When Cu<sub>3</sub>SbTe (P4/nmm) is calculated with r2SCAN, the enthalpy of formation is -0.03 eV atom⁻¹. We ran PBEsol on Ag<sub>5</sub>In (P4/mmm) and found that its enthalpy of formation is 0.01 eV atom⁻¹. When Y2Co2Pd (I4/mmm) is calculated with PBEsol, the enthalpy of formation is -0.20 eV atom⁻¹. We ran r²SCAN+rVV10 on FrCl<sub>4</sub> (P2<sub>1</sub>/c) and found that its enthalpy of formation is -1.07 eV atom⁻¹. When Ca<sub>4</sub>PoTe<sub>3</sub> (Pm-3m) is calculated with LDA, the enthalpy of formation is -1.68 eV atom⁻¹. When TiNi<sub>2</sub>Al<sub>5</sub> (I4/mmm) is calculated with WC (remark: doubtful: it includes the strain energy of another functional's geometry), the enthalpy of formation is -0.55 eV atom⁻¹. We ran r2SCAN on Sr<sub>2</sub>PdGa<sub>7</sub> (P-4m2) and found that its enthalpy of formation is -0.55 eV atom⁻¹. When Mg<sub>2</sub>Y<sub>3</sub>Al (P-3m1) is calculated with HSE06 (remark: doubtful: it includes the strain energy of another functional's geometry), the enthalpy of formation is -0.29 eV atom⁻¹.